DFT results

* Al1 Nb1 Ni1 (#74): r2SCAN cell volume per atom 14 Å³/atom
* hexagonal NiSb(10-11) on a rock-salt MgO(100) substrate: r2SCAN+rVV10 d_min (film–substrate) 1.97 Å, interfacial dipole energy 1.43 eV
* As1 B1 Ga1 P1 (#160), neutral P-site vacancy, under -1.2% of biaxial strain in the (0001) plane (on the ordered crystal's own axes), 28-atom cell, from the pure elements: r2SCAN (remark: doubtful: it includes the strain energy of another functional's geometry) energy of formation 1.6 eV
* Cu2 Li1 Pd2 (#139): r2SCAN cell volume per atom 13 Å³/atom